DFT results

As2SeS2 (P2_1, monoclinic) was studied in r2SCAN+rVV10, where its volumetric mass density equals 3.83 g/cm^3, its energy above the convex hull of competing phases equals 6 meV atom⁻¹ and its E_coh equals 3.15 eV atom⁻¹.